Calculated properties

Within r²SCAN+D4, Ge4As2Te7 (R-3m, rhombohedral) is found to have a net moment of 0.00 μB/formula unit.
hafnium niobium chromium nitride (HfNbCrN3) (C2/m, monoclinic) was studied in PBEsol (remark: not the ground state), where its net moment equals 2.02 μB/formula unit.
Within PBE, RuCo intermetallic (P3m1, trigonal) (remark: another spin order may be lower) is found to have a net moment of 1.11 μB/formula unit.
Within r²SCANh, VAu2 intermetallic (Cmcm, orthorhombic) (remark: in its own antiferromagnetic order) is found to have a net moment of 0.00 μB/formula unit.
Within r2SCAN, K4Cu3O6 (C2/m) is found to have a net moment of 1.00 μB/formula unit.
Within PBEsol, NiThO (Cmcm) is found to have a net moment of 0.00 μB/formula unit.
Within HSE06, bismuth tantalum oxide (BiTa3O9) (P2_1/m, monoclinic) is found to have a net moment of 0.00 μB/formula unit.
Sc2Hf2CN3 (R-3m, rhombohedral) was studied in r2SCAN, where its net moment equals 0.00 μB/formula unit.
Within r²SCAN+rVV10, CoB12S11O54 (P1, triclinic) (remark: the magnetic order is undecided) is found to have a net moment of 1.00 μB/formula unit.
Within B3LYP, copper manganese indium sulfide (CuMn2InS4) (I-42m, tetragonal) is found to have a net moment of 0.00 μB/formula unit.
Within r²SCAN+rVV10, CsTi6SnBi3 intermetallic (C2/m, monoclinic) is found to have a net moment of 0.00 μB/formula unit.
lithium calcium nitride (LiCaN) (Pnma, orthorhombic) was studied in optB86b-vdW, where its net moment equals 0.00 μB/formula unit.
Within HSE06, potassium aluminum fluoride (K3AlF6) (I4/m, tetragonal) is found to have a net moment of 0.00 μB/formula unit.
Within LDA, VSnS2Se2 (P3m1) (remark: another spin order may be lower) is found to have a net moment of 1.01 μB/formula unit.
Within r²SCAN+rVV10, Y3NiLi2Al3 intermetallic (P-62m, hexagonal) (remark: another spin order may be lower) is found to have a net moment of 2.25 μB/formula unit.
rubidium lithium lutetium fluoride (Rb2LiLuF6) (Fm-3m, cubic) was studied in r²SCAN0, where its net moment equals 0.00 μB/formula unit.
Within r²SCAN+rVV10, Y2Zn3 intermetallic (Immm, orthorhombic) is found to have a net moment of 0.00 μB/formula unit.
rhombohedral RbGeBr3 was studied in r2SCAN, where its net moment equals 0.00 μB/formula unit.
FeC2N2S2 (C2/m, monoclinic) was studied in rVV10 (remark: not the ground state), where its net moment equals 4.00 μB/formula unit.
UB6O12 (Pc, monoclinic) was studied in r2SCAN, where its net moment equals 0.00 μB/formula unit.
Within r2SCAN, TiNb3PS5 (P2_1, monoclinic) is found to have a net moment of 0.00 μB/formula unit.
FeCo2CSn (P4/mmm) was studied in LDA, where its net moment equals 0.00 μB/formula unit.
Rb5AuBi2 intermetallic (P6_3/mmc, hexagonal) was studied in r²SCAN+rVV10, where its net moment equals 0.00 μB/formula unit.
Within TASK, FeCoAl (P3m1) is found to have a net moment of 3.48 μB/formula unit.